Simulation summary

AuSrBa₄(010) slab (P2₁/m), t_film = 8.4 Å by BLYP+D3(BJ) (remark: doubtful: it includes the strain energy of another functional's geometry) → surface energy σ 0.67 J/m²
Al₂PtZr₃N(100) slab (Fd3̄m) by GGA-PBEsol → surface energy σ 2.35 J/m²
AgSbTe(100) slab (P2₁/c) by r2SCAN+rVV10 → surface energy σ 0.33 J/m²
Ba5Ga4Se10 (Fmm2), (111) surface by r²SCAN → surface energy σ 0.43 J/m²
L12 triiron aluminide(110) slab by r²SCAN → surface energy σ 2.44 J/m²
BeIr₅Sc₂B₂(100) slab (P4/mbm) by r²SCAN → surface energy σ 2.72 J/m²
TiTaO3N (P21), (111) surface by r²SCAN → surface energy σ 1.39 J/m²
L12 Fe₃Ge(221) slab by r²SCAN → surface energy σ 1.97 J/m²
Ag3Al (C2/m), (100) surface, 10.0 Å film by OFR2 (remark: doubtful: it includes the strain energy of another functional's geometry) → surface energy σ 1.14 J/m²
Ti₂MgO₃(011̄5) slab (R3̄m) by r²SCAN → surface energy σ 1.48 J/m²
In₃Li₂Ge₃(101) slab (Imm2) by GGA-PBEsol → surface energy σ 0.64 J/m²
Tl₄SeI₂(041) slab (Pbam) by r2SCAN+rVV10 → surface energy σ 0.26 J/m²
W₃KTe₃(112̄3) slab (R3̄) by r2SCAN+rVV10 → surface energy σ 0.60 J/m²
SnTi₂O₆(110) slab (P4₂/mnm) by r²SCAN → surface energy σ 0.77 J/m²
CuCsTeS₃(201) slab (P2₁3) by r2SCAN+rVV10 → surface energy σ 0.33 J/m²
Ba₂Te₇O₁₆(001) slab (C2) by r²SCAN → surface energy σ 0.41 J/m²
Nb2V4O9 (P1), (1-11) surface by r²SCAN → surface energy σ 1.38 J/m²
AlMoFe₂(111) slab (Fm3̄m), top layer half a plane of Al, then Fe by r²SCAN → surface energy σ 2.63 J/m²
Co5Ge2B (I4/mcm), (211) surface by r²SCAN → surface energy σ 1.64 J/m²
VMg₅O₆(010) slab (C2/m), t_film = 13.4 Å by r²SCAN (remark: doubtful: the run may have ended in a false, metastable or unconverged electronic or spin state) → surface energy σ 2.35 J/m²
Sn₄TiHf₃O₁₂(100) slab (Pm) by r²SCAN (remark: may be polar) → surface energy σ 0.77 J/m²
NbTaCu₆Te₈(110) slab (P4̄m2) by r2SCAN+rVV10 → surface energy σ 0.56 J/m²
BeFeB(010) slab (Cmcm) by r²SCAN → surface energy σ 2.20 J/m²
Sr4Ag (I4/m), (001) surface, 8.1 Å film by PET-OMat-S (machine-learned potential) → surface energy σ 0.39 J/m²
α-zinc pyrovanadate(001) slab (C2/c) by r²SCAN → surface energy σ 0.68 J/m²
Sr2AgCuO4 (P4/mmm), (111) surface, ending in O over Sr2AgCuO2 by r²SCAN → surface energy σ 0.87 J/m²
PtK₄Rb₄(410) slab (I4/m) by r²SCAN → surface energy σ 0.11 J/m²
zinc-blende beryllium monosulfide(110) slab (F4̄3m) by r2SCAN+rVV10 → surface energy σ 0.87 J/m²
ordered inverse spinel dizinc stannate(100) slab (P4₁22) by r²SCAN → surface energy σ 1.18 J/m²
Zn₃Mg₂Se₄Te(112̄0) slab (R3m), t_film = 8.2 Å by SOGGA → surface energy σ 0.34 J/m²
KNCO(112̄0) slab (R3m), t_film = 6.2 Å by PET-OMAD-S (machine-learned potential) → surface energy σ 0.18 J/m²
BiNiSr₂(101) slab (Pnma) by GGA-PBEsol → surface energy σ 0.60 J/m²